First-principles data

crystal; space group; functional; self-trapping energy EST for electrons [eV]; electron polaron level below the CBM [eV]; electron self-trapping energy at a metal or metalloid site [eV]
HfGeO4; I41/a; r2SCAN; 0.56; 2.02; 0.56